Simulation summary

Within HSE06, on the structure from r²SCAN, of the electrons alone, at long wavelengths, CaZrO3 (R-3) is found to have a Δn (HSE06) of 0.116 and an index of refraction calculated with HSE06 of 1.901. Experiment gives CaZrO3 (orthorhombic perovskite, Pnma) a refractive index of 2.06 (at 589 nm, greatest principal value). Within HSE06, on the structure from r²SCAN, of the electrons alone, at long wavelengths, BaO2Zn (#152) is found to have a Δn (HSE06) of 0.009 and an index of refraction calculated with HSE06 of 1.897.